## S1 Se1 W1 (space group No. 160), 2D sheet, N = 4 layers
PBE+D3(BJ) results
cleavage energy: 0.69 J/m2

## Au2 Mg1 S4 Si1 (space group No. 31), 2D sheet, 1L nanosheet
PET-MAD-S 1.6+D3(BJ) (machine-learned potential) results
cleavage energy: 0.41 J/m2